First-principles data

Ag6MnCl12 in R-3 by r2SCAN+U+rVV10 -> mean Bader charge (Ag) 0.78 e, mean Bader charge (Mn) 1.54 e, mean Bader charge (Cl) -0.52 e
ScZr3 intermetallic in Pmm2 by DFT-r2SCAN -> interband ε2 (0.5 eV) 64, interband ε2 (0.75 eV) 57, interband ε2 (1 eV) 42, interband ε2 (1.25 eV) 36, interband ε2 (1.5 eV) 28, interband ε2 (2 eV) 27